Computed values

La2Pd4AlGe3 [P-4m2] by r2SCAN → unscreened free-electron (Drude) plasma energy 4.18 eV, smallest principal value of unscreened ħω_p 2.83 eV, position of the lowest plasmon resonance 12.91 eV, −Re(ε)/Im(ε) at a wavelength of 633 nm 0.19, total solar absorptance of an opaque surface 41 %, light transmittance τ$_v$ of a 10 nm layer 35 %
Zr$_3$Al$_3$C$_5$ [P6$_3$/mmc] by r2SCAN → unscreened free-electron (Drude) plasma energy 3.45 eV, smallest principal value of unscreened ħω_p 0.53 eV, position of the lowest plasmon resonance 1.08 eV, interband transition threshold 1.22 eV, photon-energy span of the clear window above the plasmon 0.14 eV, total solar absorptance of an opaque surface 59 %
YScIr [Pnma] by r2SCAN → unscreened free-electron (Drude) plasma energy 2.14 eV, smallest principal value of unscreened ħω_p 1.91 eV, position of the lowest plasmon resonance 12.84 eV, total solar absorptance of an opaque surface 49 %, light transmittance τ$_v$ of a 10 nm layer 30 %, width of the hyperbolic frequency range 0.00 eV
Zr$_2$PdSb$_3$ [P-4m2] by r2SCAN → unscreened free-electron (Drude) plasma energy 3.89 eV, smallest principal value of unscreened ħω_p 1.60 eV, −Re(ε)/Im(ε) at a wavelength of 633 nm 0.06, total solar absorptance of an opaque surface 46 %, light transmittance τ$_v$ of a 10 nm layer 30 %, average interband ε₂ between 800 and 2500 nm 25
Cu$_3$Ag$_2$Zn$_4$ [C2/m] by r2SCAN → unscreened free-electron (Drude) plasma energy 9.16 eV, smallest principal value of unscreened ħω_p 8.79 eV, position of the lowest plasmon resonance 10.08 eV, −Re(ε)/Im(ε) at a wavelength of 633 nm 2.2, total solar absorptance of an opaque surface 18 %, light transmittance τ$_v$ of a 10 nm layer 40 %
Ca2Pd2GaAl [Ibam] by r2SCAN → unscreened free-electron (Drude) plasma energy 5.04 eV, smallest principal value of unscreened ħω_p 2.59 eV, position of the lowest plasmon resonance 11.33 eV, −Re(ε)/Im(ε) at a wavelength of 633 nm 0.45, total solar absorptance of an opaque surface 29 %, light transmittance τ$_v$ of a 10 nm layer 33 %
NaMo$_3$Se$_3$ [P6$_3$/m] by r2SCAN → unscreened free-electron (Drude) plasma energy 1.80 eV, smallest principal value of unscreened ħω_p 0.05 eV, position of the lowest plasmon resonance 0.78 eV, interband transition threshold 1.78 eV, photon-energy span of the clear window above the plasmon 0.99 eV, total solar absorptance of an opaque surface 62 %
Mg$_3$InSn$_2$ [Cmmm] by r2SCAN → unscreened free-electron (Drude) plasma energy 9.09 eV, smallest principal value of unscreened ħω_p 7.97 eV, position of the lowest plasmon resonance 12.43 eV, −Re(ε)/Im(ε) at a wavelength of 633 nm 0.52, total solar absorptance of an opaque surface 18 %, light transmittance τ$_v$ of a 10 nm layer 17 %
Heusler InPd2Dy by r2SCAN → unscreened free-electron (Drude) plasma energy 5.93 eV, position of the lowest plasmon resonance 12.20 eV, −Re(ε)/Im(ε) at a wavelength of 633 nm 1.5, total solar absorptance of an opaque surface 33 %, light transmittance τ$_v$ of a 10 nm layer 61 %, average interband ε₂ between 800 and 2500 nm 34
Ca2Pd3Pt [R-3m] by r2SCAN → unscreened free-electron (Drude) plasma energy 4.16 eV, smallest principal value of unscreened ħω_p 3.81 eV, position of the lowest plasmon resonance 8.72 eV, −Re(ε)/Im(ε) at a wavelength of 633 nm 0.60, total solar absorptance of an opaque surface 39 %, light transmittance τ$_v$ of a 10 nm layer 32 %
Sr$_2$ZnGa$_7$ [P-4m2] by r2SCAN → unscreened free-electron (Drude) plasma energy 4.78 eV, smallest principal value of unscreened ħω_p 2.58 eV, position of the lowest plasmon resonance 12.90 eV, total solar absorptance of an opaque surface 39 %, light transmittance τ$_v$ of a 10 nm layer 16 %, width of the hyperbolic frequency range 0.02 eV
Mg$_2$PdGa$_3$ [Pmm2] by r2SCAN → unscreened free-electron (Drude) plasma energy 6.71 eV, smallest principal value of unscreened ħω_p 5.12 eV, position of the lowest plasmon resonance 13.11 eV, −Re(ε)/Im(ε) at a wavelength of 633 nm 0.38, total solar absorptance of an opaque surface 25 %, light transmittance τ$_v$ of a 10 nm layer 15 %
Sr$_2$PtAuP$_2$ [P-6m2] by r2SCAN → unscreened free-electron (Drude) plasma energy 3.90 eV, smallest principal value of unscreened ħω_p 0.30 eV, position of the lowest plasmon resonance 13.87 eV, total solar absorptance of an opaque surface 56 %, light transmittance τ$_v$ of a 10 nm layer 45 %, width of the hyperbolic frequency range 0.43 eV
YSc$_3$Rh [Pmmn] by r2SCAN → unscreened free-electron (Drude) plasma energy 2.60 eV, smallest principal value of unscreened ħω_p 1.89 eV, position of the lowest plasmon resonance 12.30 eV, −Re(ε)/Im(ε) at a wavelength of 633 nm 0.01, total solar absorptance of an opaque surface 47 %, light transmittance τ$_v$ of a 10 nm layer 30 %
ZrNb$_2$Mo [P4/mmm] by r2SCAN → unscreened free-electron (Drude) plasma energy 6.16 eV, smallest principal value of unscreened ħω_p 5.53 eV, position of the lowest plasmon resonance 10.26 eV, −Re(ε)/Im(ε) at a wavelength of 633 nm 0.19, total solar absorptance of an opaque surface 34 %, light transmittance τ$_v$ of a 10 nm layer 17 %
Ba3Al2Si2 [Immm] by r2SCAN → unscreened free-electron (Drude) plasma energy 2.08 eV, smallest principal value of unscreened ħω_p 0.61 eV, position of the lowest plasmon resonance 0.67 eV, photon-energy span of the clear window above the plasmon 0.00 eV, total solar absorptance of an opaque surface 60 %, light transmittance τ$_v$ of a 10 nm layer 34 %
Sr4FeSnO8 [P4/mmm] by r2SCAN+U → unscreened free-electron (Drude) plasma energy 1.59 eV, smallest principal value of unscreened ħω_p 0.02 eV, position of the lowest plasmon resonance 1.07 eV, interband transition threshold 0.35 eV, photon-energy span of the clear window above the plasmon 1.49 eV, total solar absorptance of an opaque surface 83 %
La6Ge2Te3S [C2/m] by r2SCAN+rVV10 → unscreened free-electron (Drude) plasma energy 3.11 eV, smallest principal value of unscreened ħω_p 2.74 eV, position of the lowest plasmon resonance 13.47 eV, total solar absorptance of an opaque surface 66 %, light transmittance τ$_v$ of a 10 nm layer 51 %, width of the hyperbolic frequency range 0.00 eV
Ba$_3$Sn$_5$ [Cmcm] by r2SCAN → unscreened free-electron (Drude) plasma energy 2.09 eV, smallest principal value of unscreened ħω_p 1.80 eV, position of the lowest plasmon resonance 10.81 eV, total solar absorptance of an opaque surface 53 %, light transmittance τ$_v$ of a 10 nm layer 23 %, width of the hyperbolic frequency range 0.00 eV
Zr3Pt3In2Al [Amm2] by r2SCAN → unscreened free-electron (Drude) plasma energy 3.01 eV, smallest principal value of unscreened ħω_p 0.83 eV, position of the lowest plasmon resonance 14.76 eV, total solar absorptance of an opaque surface 45 %, light transmittance τ$_v$ of a 10 nm layer 17 %, width of the hyperbolic frequency range 0.43 eV
Zr5TaSb2 [I4/mcm] by r2SCAN → unscreened free-electron (Drude) plasma energy 2.94 eV, smallest principal value of unscreened ħω_p 1.92 eV, position of the lowest plasmon resonance 17.54 eV, total solar absorptance of an opaque surface 43 %, light transmittance τ$_v$ of a 10 nm layer 23 %, width of the hyperbolic frequency range 0.00 eV
FeRh$_4$Zn$_2$Si [P4/mmm] by r2SCAN → unscreened free-electron (Drude) plasma energy 4.20 eV, smallest principal value of unscreened ħω_p 3.95 eV, position of the lowest plasmon resonance 19.40 eV, total solar absorptance of an opaque surface 45 %, light transmittance τ$_v$ of a 10 nm layer 19 %, width of the hyperbolic frequency range 0.00 eV
Ca3Ir2B [C2/c] by r2SCAN → unscreened free-electron (Drude) plasma energy 3.34 eV, smallest principal value of unscreened ħω_p 2.07 eV, position of the lowest plasmon resonance 10.93 eV, −Re(ε)/Im(ε) at a wavelength of 633 nm 0.21, total solar absorptance of an opaque surface 51 %
Sc3P2Se [P63/mmc] by r2SCAN → unscreened free-electron (Drude) plasma energy 3.24 eV, smallest principal value of unscreened ħω_p 0.83 eV, position of the lowest plasmon resonance 17.94 eV, interband transition threshold 0.68 eV, total solar absorptance of an opaque surface 60 %, light transmittance τ$_v$ of a 10 nm layer 48 %